DFT results

Formula & Symmetry & Theory & Remark & Result \\
\hline
InSbSe & P-3m1 & r2SCAN+rVV10 & - & total magnetic moment 0.00 μB/formula unit \\
MoNiBi$_{4}$ & P2$_{1}$2$_{1}$2 & r2SCAN+rVV10 & - & magnetic moment 0.00 μB per formula unit \\
CeAgBr6 & P-1 & r2SCAN+rVV10 & - & net magnetic moment 0.00 μB/formula unit \\
ThZrO$_{4}$ & P2/c & HSEsol & - & magnetic moment per formula unit 0.00 μB \\
YZr$_{5}$In$_{6}$ & Immm & r2SCAN & - & total magnetic moment 1.08 μB/formula unit \\
GdYIr$_{3}$Ga & R3m & r2SCAN & - & total magnetic moment per formula unit 7.14 μB \\
Na$_{4}$CoO$_{3}$ & Cc & r2SCAN+U & - & magnetic moment 0.00 μB/formula unit \\
Fe$_{5}$Pt$_{3}$ & P4/mmm & r2SCAN & - & total magnetic moment 15.06 μB/formula unit \\
Cs$_{2}$Li$_{2}$SiO$_{4}$ & P-1 & r2SCAN & - & magnetic moment 0.00 μB/formula unit \\
Y$_{2}$MnS$_{4}$ & Fd-3m & PBEsol & other calculations of this phase find no net moment & magnetic moment per formula unit 5.00 μB \\
W3Ge2 & C2/m & r2SCAN & - & total spin moment per formula unit 0.00 μB \\
HfMnSb2 & P-3m1 & r2SCAN & - & magnetic moment per formula unit 4.27 μB \\
K$_{2}$NbI$_{4}$Br$_{2}$ & C2/m & r2SCAN+rVV10 & - & net magnetic moment 0.00 μB per formula unit \\
ReFeCo & P3m1 & HLE17 & another spin order may be lower & total spin moment per formula unit 4.31 μB \\
NiBi$_{2}$HfO$_{6}$ & R3 & PBEsol+U & other calculations of this phase find no net moment & net moment 2.0 μB/formula unit \\
Ti$_{6}$Ta$_{2}$CN$_{7}$ & R-3m & r2SCAN & - & total magnetic moment per formula unit 0.00 μB \\
NaYSe$_{2}$ & R-3m & r2SCAN+rVV10 & - & total magnetic moment 0.00 μB/formula unit \\
RbCeOSe & Pmm2 & HSEsol & another spin order may be lower & total magnetic moment per formula unit 1.0 μB \\
CaLa2Cu2O6 & I4/mmm & r2SCAN+U & - & magnetic moment 0.00 μB per formula unit \\
La$_{3}$FeO$_{6}$ & Cmc2$_{1}$ & WC & - & net magnetisation 5.0 μB per formula unit \\
famatinite (Cu$_{3}$SbS$_{4}$) & - & r2SCAN+rVV10 & - & net moment per formula unit 0.00 μB \\
Eu$_{2}$PdPtGe$_{6}$ & Amm2 & r2SCAN & another spin order may be lower & net moment 13.63 μB/formula unit \\
Nb$_{2}$N & P4/mmm & r2SCAN & - & total spin moment per formula unit 0.00 μB \\
NbAsTe & Immm & r2SCAN+rVV10 & - & magnetic moment per formula unit 0.00 μB \\
spinel MgRh$_{2}$O$_{4}$ & Fd-3m & r2SCAN & - & magnetic moment 0.00 μB per formula unit \\
MgCd$_{3}$ & P6$_{3}$/mmc & LDA & - & net magnetic moment 0.00 μB/formula unit \\
Y$_{2}$CoCuO$_{6}$ & R-3 & r2SCAN & doubtful & net magnetic moment per f.u. 2.0 μB \\
Ag$_{2}$MnGeSe$_{4}$ & Pmn2$_{1}$ & r2SCAN+rVV10 & - & magnetic moment 0.00 μB per formula unit \\
Mn$_{2}$PtAu$_{6}$ & C2/m & r2SCAN & - & total spin moment per formula unit 0.00 μB \\
YAuO2 & R-3m & r2SCAN+rVV10 & - & total magnetic moment per formula unit 0.00 μB \\
LiOH & P4/nmm & r2SCAN & - & net magnetic moment 0.00 μB per formula unit \\
Zr$_{2}$W$_{2}$O$_{7}$ & Fd-3m & r2SCAN+U & - & magnetic moment per formula unit 0.00 μB \\